r2SCAN+U+rVV10 gives Bi2Cl8Mn [C2/m] a Mn–Cl nearest-neighbor distance of 2.52 Å and a Bi–Cl nearest-neighbor distance of 2.69 Å.
DFT (r2SCAN) predicts that AgAu2GeSr [Imm2] has an Au–Ge nearest-neighbor distance of 2.49 Å, an Ag–Ge nearest-neighbor distance of 2.59 Å and a Sr–Au nearest-neighbor distance of 3.40 Å.
DFT (r2SCAN) gives Ca3P3Rh2 [Cmcm] a Rh–P nearest-neighbor distance of 2.33 Å and a Ca–P nearest-neighbor distance of 2.82 Å.
r2SCAN+rVV10 gives Ba2BeNpS5 [Cmc2_1] a Be–S nearest-neighbor distance of 2.02 Å, a Np–S nearest-neighbor distance of 2.61 Å and a Ba–S nearest-neighbor distance of 3.05 Å.